DFT results

r²SCAN+U run on Sr4CoRe2O12 in R-3m finished: distance to the next valence band of its spin = 0.07 eV
PBE0 run on monoclinic HfO2 in P21/c, N on O's site next to interstitial F (remark: N_O–F_i(+4) can rearrange into a lower defect; the host may rearrange around N_O–F_i(+4); N_O–F_i(+3) can rearrange into a lower defect; the host may rearrange around N_O–F_i(+3); N_O–F_i can rearrange into a lower defect) finished: transition level above valence band (+4/+3) = 1.38 eV